At the r2SCAN+rVV10 level, CaAgZnCl5 in C2/c shows a minimum zinc–chlorine bond distance d_min of 2.24 Å, a minimum silver–chlorine bond distance d_min of 2.56 Å and a minimum calcium–chlorine bond distance d_min of 2.68 Å.

At the r2SCAN+U+rVV10 level, monoclinic Rb₃NaFe₂Cl₈ in C2/m, No. 12 shows a minimum iron–chlorine bond distance d_min of 2.25 Å, a minimum sodium–chlorine bond distance d_min of 2.67 Å and a minimum rubidium–chlorine bond distance d_min of 3.12 Å.